First-principles data

At the r2SCAN+U level, LiFeInF₆ (space group P4₂nm) shows a shortest Fe–F distance of 2.02 Å, a shortest Li–F distance of 2.02 Å and a shortest In–F distance of 2.07 Å. At the r2SCAN+rVV10 level, C5H7Cl4N2Sb (space group P21/c) shows an enthalpy of formation of -0.43 eV/atom. According to r2SCAN+rVV10, Ca6Sb3As (space group P21/c) has a stiffness matrix element C11 of 58.7 GPa, a stiffness matrix element C12 of 30.4 GPa, a stiffness matrix element C13 of 20.2 GPa, a stiffness matrix element C22 of 76.2 GPa, a stiffness matrix element C23 of 25.2 GPa and a stiffness matrix element C33 of 45.4 GPa. At the r2SCAN+rVV10 level, non-crystalline Ta₂O₅-Al₂O₃-HfO₂ (38.4 mol% Ta₂O₅ and 21.6 mol% Al₂O₃, balance HfO₂) (remark: a learned potential made the glass) shows a harmonic lattice specific heat C_V at 500 K of 0.391 kJ/(kg K) and a harmonic lattice specific heat C_V at 600 K of 0.407 kJ/(kg K). According to r2SCAN + spin-orbit coupling, n-type carriers in Ta₂Ru₃Sn₂ (space group R3m) (remark: The undoped crystal's own electrons and holes change the coefficient by 10 μV/K or more up to 10¹⁸ per cm³ at 600 K and up to 10¹⁹ at 900 K, and the second set's often at heavier doping and lower temperature too. Those values hang on the gap, and on giving electrons and holes the same relaxation time. HSE06 gives these bands a gap of 0.84 eV) has a thermopower at 900 K for a doping level of 1e+18 cm⁻³ of -38 μV K⁻¹, a thermopower at 900 K for a doping level of 1e+19 cm⁻³ of -194 μV K⁻¹, a thermopower at 900 K for a doping level of 1e+20 cm⁻³ of -239 μV K⁻¹ and a thermopower at 900 K for a doping level of 1e+21 cm⁻³ of -105 μV K⁻¹. At the DFT (r2SCAN) level, NbFeCoIn (space group F-43m) shows a shortest Co–In distance of 2.68 Å, a shortest Fe–In distance of 2.68 Å and a shortest Nb–Fe distance of 2.68 Å. According to DFT (PBEsol), HfTi₂GeO₈ (space group Cmmm) (remark: without LO-TO splitting) has a highest phonon wavenumber at q = 0 (without LO–TO splitting) of 801 cm^-1. At the r2SCAN+rVV10 level, Rb₃AlSb₂ (space group Ibam) shows a magnitude of C_Q(Sb) of 234 MHz and a highest nuclear quadrupole resonance frequency of antimony of 69.4 MHz. According to DFT (r2SCAN), the PtPb₄/SiGe (110) contact has an interface energy E_int of 0.65 J m⁻². At the rVV10 level, an atomically thin sheet of Hf₃ZrTiSe₁₀ (space group Cm) (1 layer) shows a cleavage energy E_cl of 0.40 J m⁻². At the DFT (r2SCAN) level, AgAu4ZnAl2 (space group R-3m) shows a shortest Au–Zn distance of 2.63 Å, a shortest Au–Al distance of 2.69 Å and a shortest Ag–Au distance of 2.81 Å. At the HSE06 + spin-orbit coupling level, the AlN–In₀.₀₆₂₅Al₀.₆₂₅Ga₀.₃₁₂₅N heterointerface on AlN(101̄0) shows an electron barrier from the first layer into the second layer of -0.815 eV, a calculated band gap of the first layer of 5.635 eV and a calculated band gap of the second layer of 4.453 eV. At the r2SCAN+rVV10, harmonic level, potassium trimolybdate (space group C2/c) shows a r2SCAN wavenumber of the lowest Γ-point optical phonon (negative when imaginary) of 32 cm^-1, a r2SCAN frequency of the highest-lying Γ phonon before the LO-TO correction of 990 cm^-1, a r2SCAN frequency of the softest cell-doubling mode (imaginary shown as negative) of -29 cm^-1, a largest-magnitude imaginary frequency in the r2SCAN phonon spectrum (shown as negative, 0 if none) of -29 cm^-1 and a max. phonon freq. (r2SCAN) of 995 cm^-1. At the r2SCAN+rVV10 level, PbPo (space group Fm-3m) (at 300 K) shows a lattice thermal conductivity κ_L of 1.8 W/m·K, an isotopically pure κ_ph of 1.8 W/m·K, a phonon thermal conductivity for a grain size of 100 nm of 1.6 W/m·K, a thermal diffusivity of the lattice of 1.6 mm²/s, a ρc_v of 1.14 MJ/(m³ K) and a heat-capacity-weighted anharmonic phonon linewidth as a percentage of frequency of 6.5. At the DFT (r2SCAN) level, Ca₆Mg₂N (space group Fm3̄m) shows an average volume per atom of 30.5 Å³/atom. At the DFT (r2SCAN) level, V₃IrGeSi₃ (space group R3) (on the lattice of Co3IrGeSi3) shows a lowest ω_opt(Γ) (< 0 if imaginary) of 140.9 cm^-1. At the DFT (r2SCAN) level, TaNiSn (space group F-43m) shows a modulus of elasticity in shear of 76 GPa and a modulus of elasticity of 197 GPa. At the r2SCAN+rVV10 level, CaLa₂SnO (space group P4/mmm) shows an electron occupation of the 5p subshell per tin atom of 3.2, an occupied Sn 5p band center relative to the Fermi level of -2.19 eV, an electron occupation of the 2p subshell per oxygen atom of 4.9 and an occupied O 2p band center relative to the Fermi level of -5.56 eV. At the r2SCAN + spin-orbit coupling level, Ti₃Fe₂Ni (space group P4/mmm) shows a magneto-crystalline anisotropy energy density K_MCA of -0.12 MJ/m³, a MCA energy of -0.029 meV per magnetic atom and a spin magnetization of 0.15 T. At the DFT (r2SCAN) level, Sr₂ZnIn₂ (space group C2/m) shows an average volume per atom of 30.4 Å³/atom. At the DFT (r2SCAN) level, Be2Ge2As3P (space group C2) (remark: signs depend on the cell's orientation) shows a piezoelectric matrix element e34 (stress-charge form) of -0.11 C/m2 and a piezoelectric matrix element e36 (stress-charge form) of -0.08 C/m2. At the r2SCAN+U level, Na₉Co₂O₇ (space group Pca2₁) shows an electron occupation of the 3d subshell per cobalt atom of 7.0, a VBM-referenced center of mass of the occupied Co 3d partial DOS of -3.73 eV, an electron occupation of the 2p subshell per oxygen atom of 5.3 and a VBM-referenced center of mass of the occupied O 2p partial DOS of -2.21 eV. At the DFT (r2SCAN) level, BaV2O6 (space group C2/m) shows a formation energy relative to the convex hull of 83 meV atom⁻¹, an atomization energy per atom of 5.92 eV/atom and a volumetric mass density of 4.51 g/cm^3. According to DFT (r2SCAN), the (100) surface plane of K₃AuSn₄ (space group Pmmn) (Sn-terminated, with K₃AuSn₂ beneath) has an outward displacement of the outermost Sn atoms relative to the slab centre of -0.09 Å. According to DFT (r2SCAN), Sc₅Co₂Ir (space group I4/mcm) (remark: metallic, and in good metals electrons carry most of the heat) has a bulk/shear modulus ratio of 4.12, a longitudinal speed of sound of 4.64 km/s, a transverse wave speed c_T of 1.99 km/s, a mean sound velocity v_m of 2.24 km/s, a Debye temperature T_D of 253 K and a κ_min of 0.69 W/m·K. At the DFT (r2SCAN) level, the (100) surface of Tl2Zn(SO4)2·6H2O (space group P21/c) (ending in O over O and TlH) shows a surface energy γ of 0.21 J m⁻². According to MACE-MPA-0 (machine-learned potential), LaIrAl₂ (space group Cmcm) has an enthalpy of formation of -0.80 eV/atom. According to r2SCAN-L, LiSr2NS (space group P4/mmm) has an average volume per atom of 20.6 Å³/atom. According to hybrid DFT (HSE06), BaSrCu₂Zn₂ (space group P3̄m1) (remark: doubtful) has a mean density of states in a window of roughly ±0.2 eV centred on E_F of 0.548 states/eV per atom. According to DFT (r2SCAN), CoPd₅Se (space group P4/mmm) (remark: metallic, and in good metals electrons carry most of the heat) has a bulk/shear modulus ratio of 3.04, a longitudinal speed of sound of 4.63 km/s, a transverse wave speed c_T of 2.22 km/s, a mean sound velocity v_m of 2.49 km/s, a Debye temperature T_D of 297 K and a κ_min of 0.81 W/m·K. At the DFT (r2SCAN) level, the (101) surface plane of TlCuTiTe₃ (space group P2₁/m) shows a surface energy γ of 0.26 J m⁻². According to r2SCAN+rVV10, a film of c-BN (110) on IrO₂ (100) (remark: this method missed its lab check) has a film's through-thickness static dielectric constant κ of 7.14.